First-principles data

Be2KB3O7 in No. 15 was studied in r2SCAN meta-GGA, where its one-dimensional r.m.s. amplitude of vibration of potassium atoms at 0 K equals 0.059 Å, its one-dimensional r.m.s. amplitude of vibration of beryllium atoms at 0 K equals 0.060 Å, its one-dimensional r.m.s. amplitude of vibration of boron atoms at 0 K equals 0.054 Å and its one-dimensional r.m.s. amplitude of vibration of oxygen atoms at 0 K equals 0.059 Å.
CrMnO3 in No. 2 was studied in r2SCAN+U, where its one-dimensional r.m.s. amplitude of vibration of manganese atoms at 0 K equals 0.037 Å, its one-dimensional r.m.s. amplitude of vibration of chromium atoms at 0 K equals 0.036 Å and its one-dimensional r.m.s. amplitude of vibration of oxygen atoms at 0 K equals 0.051 Å.
Within r2SCAN meta-GGA, LiGaRh4O8 in F-43m is found to have a one-dimensional r.m.s. amplitude of vibration of lithium atoms at 0 K of 0.082 Å, a one-dimensional r.m.s. amplitude of vibration of gallium atoms at 0 K of 0.035 Å, a one-dimensional r.m.s. amplitude of vibration of rhodium atoms at 0 K of 0.029 Å and a one-dimensional r.m.s. amplitude of vibration of oxygen atoms at 0 K of 0.050 Å.
Within r2SCAN meta-GGA, PdNa2Se2 in No. 36 is found to have a one-dimensional r.m.s. amplitude of vibration of sodium atoms at 0 K of 0.076 Å, a one-dimensional r.m.s. amplitude of vibration of palladium atoms at 0 K of 0.039 Å and a one-dimensional r.m.s. amplitude of vibration of selenium atoms at 0 K of 0.045 Å.
Within r2SCAN meta-GGA, AlNiY3S7 in No. 173 is found to have a one-dimensional r.m.s. amplitude of vibration of yttrium atoms at 0 K of 0.041 Å, a one-dimensional r.m.s. amplitude of vibration of nickel atoms at 0 K of 0.046 Å, a one-dimensional r.m.s. amplitude of vibration of aluminum atoms at 0 K of 0.050 Å and a one-dimensional r.m.s. amplitude of vibration of sulfur atoms at 0 K of 0.051 Å.
Within r2SCAN+rVV10, Sn2CaSrTe4 in No. 10 is found to have a one-dimensional r.m.s. amplitude of vibration of strontium atoms at 0 K of 0.045 Å, a one-dimensional r.m.s. amplitude of vibration of calcium atoms at 0 K of 0.057 Å, a one-dimensional r.m.s. amplitude of vibration of tin atoms at 0 K of 0.048 Å and a one-dimensional r.m.s. amplitude of vibration of tellurium atoms at 0 K of 0.042 Å.
Within r2SCAN meta-GGA, gallium vanadate (GaVO4) in No. 12 is found to have a one-dimensional r.m.s. amplitude of vibration of gallium atoms at 0 K of 0.037 Å, a one-dimensional r.m.s. amplitude of vibration of vanadium atoms at 0 K of 0.037 Å and a one-dimensional r.m.s. amplitude of vibration of oxygen atoms at 0 K of 0.058 Å.
Within r2SCAN meta-GGA, ZnCa2AsN in No. 11 is found to have a one-dimensional r.m.s. amplitude of vibration of calcium atoms at 0 K of 0.050 Å, a one-dimensional r.m.s. amplitude of vibration of zinc atoms at 0 K of 0.045 Å, a one-dimensional r.m.s. amplitude of vibration of arsenic atoms at 0 K of 0.043 Å and a one-dimensional r.m.s. amplitude of vibration of nitrogen atoms at 0 K of 0.060 Å.
Within r2SCAN+rVV10, Ba4O3 in No. 215 is found to have a one-dimensional r.m.s. amplitude of vibration of barium atoms at 0 K of 0.043 Å and a one-dimensional r.m.s. amplitude of vibration of oxygen atoms at 0 K of 0.071 Å.
o-lithium manganese(III) oxide was studied in r2SCAN+U, where its one-dimensional r.m.s. amplitude of vibration of lithium atoms at 0 K equals 0.094 Å, its one-dimensional r.m.s. amplitude of vibration of manganese atoms at 0 K equals 0.038 Å and its one-dimensional r.m.s. amplitude of vibration of oxygen atoms at 0 K equals 0.056 Å.
Within r2SCAN meta-GGA, B20 AlPt in No. 198 is found to have a one-dimensional r.m.s. amplitude of vibration of platinum atoms at 0 K of 0.030 Å and a one-dimensional r.m.s. amplitude of vibration of aluminum atoms at 0 K of 0.048 Å.
AlPtO4 in No. 109 was studied in r2SCAN meta-GGA, where its one-dimensional r.m.s. amplitude of vibration of platinum atoms at 0 K equals 0.023 Å, its one-dimensional r.m.s. amplitude of vibration of aluminum atoms at 0 K equals 0.043 Å and its one-dimensional r.m.s. amplitude of vibration of oxygen atoms at 0 K equals 0.049 Å.
Within r2SCAN meta-GGA, W4Gd2O15 in No. 14 is found to have a one-dimensional r.m.s. amplitude of vibration of gadolinium atoms at 0 K of 0.033 Å, a one-dimensional r.m.s. amplitude of vibration of tungsten atoms at 0 K of 0.032 Å and a one-dimensional r.m.s. amplitude of vibration of oxygen atoms at 0 K of 0.065 Å.
CoMgTeO6 in No. 163 was studied in r2SCAN+U, where its one-dimensional r.m.s. amplitude of vibration of magnesium atoms at 0 K equals 0.053 Å, its one-dimensional r.m.s. amplitude of vibration of cobalt atoms at 0 K equals 0.034 Å, its one-dimensional r.m.s. amplitude of vibration of tellurium atoms at 0 K equals 0.029 Å and its one-dimensional r.m.s. amplitude of vibration of oxygen atoms at 0 K equals 0.052 Å.
BYF (BaY2F8) in No. 123 was studied in r2SCAN meta-GGA, where its one-dimensional r.m.s. amplitude of vibration of barium atoms at 0 K equals 0.038 Å, its one-dimensional r.m.s. amplitude of vibration of yttrium atoms at 0 K equals 0.037 Å and its one-dimensional r.m.s. amplitude of vibration of fluorine atoms at 0 K equals 0.063 Å.
Within r2SCAN meta-GGA, Tc2Dy2O7 in No. 227 is found to have a one-dimensional r.m.s. amplitude of vibration of dysprosium atoms at 0 K of 0.033 Å, a one-dimensional r.m.s. amplitude of vibration of technetium atoms at 0 K of 0.030 Å and a one-dimensional r.m.s. amplitude of vibration of oxygen atoms at 0 K of 0.054 Å.
cesium metaborate (CsBO2) in No. 167 was studied in r2SCAN meta-GGA, where its one-dimensional r.m.s. amplitude of vibration of cesium atoms at 0 K equals 0.050 Å, its one-dimensional r.m.s. amplitude of vibration of boron atoms at 0 K equals 0.063 Å and its one-dimensional r.m.s. amplitude of vibration of oxygen atoms at 0 K equals 0.072 Å.
Within r2SCAN+rVV10, Zn4TeSe3 in R3m is found to have a one-dimensional r.m.s. amplitude of vibration of zinc atoms at 0 K of 0.049 Å, a one-dimensional r.m.s. amplitude of vibration of tellurium atoms at 0 K of 0.039 Å and a one-dimensional r.m.s. amplitude of vibration of selenium atoms at 0 K of 0.042 Å.
Within r2SCAN meta-GGA, Sr3SiP4 in No. 62 is found to have a one-dimensional r.m.s. amplitude of vibration of strontium atoms at 0 K of 0.045 Å, a one-dimensional r.m.s. amplitude of vibration of silicon atoms at 0 K of 0.050 Å and a one-dimensional r.m.s. amplitude of vibration of phosphorus atoms at 0 K of 0.053 Å.
Within r2SCAN meta-GGA, ZrVSi in P4/nmm is found to have a one-dimensional r.m.s. amplitude of vibration of zirconium atoms at 0 K of 0.033 Å, a one-dimensional r.m.s. amplitude of vibration of vanadium atoms at 0 K of 0.039 Å and a one-dimensional r.m.s. amplitude of vibration of silicon atoms at 0 K of 0.045 Å.
Ca2SiSe4 in No. 62 was studied in r2SCAN+rVV10, where its one-dimensional r.m.s. amplitude of vibration of calcium atoms at 0 K equals 0.056 Å, its one-dimensional r.m.s. amplitude of vibration of silicon atoms at 0 K equals 0.049 Å and its one-dimensional r.m.s. amplitude of vibration of selenium atoms at 0 K equals 0.047 Å.
WGd2O6 in No. 19 was studied in r2SCAN meta-GGA, where its one-dimensional r.m.s. amplitude of vibration of gadolinium atoms at 0 K equals 0.032 Å, its one-dimensional r.m.s. amplitude of vibration of tungsten atoms at 0 K equals 0.027 Å and its one-dimensional r.m.s. amplitude of vibration of oxygen atoms at 0 K equals 0.057 Å.
W2SnO8 in No. 13 was studied in r2SCAN meta-GGA, where its one-dimensional r.m.s. amplitude of vibration of tin atoms at 0 K equals 0.031 Å, its one-dimensional r.m.s. amplitude of vibration of tungsten atoms at 0 K equals 0.027 Å and its one-dimensional r.m.s. amplitude of vibration of oxygen atoms at 0 K equals 0.054 Å.
chalcopyrite-type BeSiP2 was studied in r2SCAN meta-GGA, where its one-dimensional r.m.s. amplitude of vibration of beryllium atoms at 0 K equals 0.065 Å, its one-dimensional r.m.s. amplitude of vibration of silicon atoms at 0 K equals 0.046 Å and its one-dimensional r.m.s. amplitude of vibration of phosphorus atoms at 0 K equals 0.046 Å.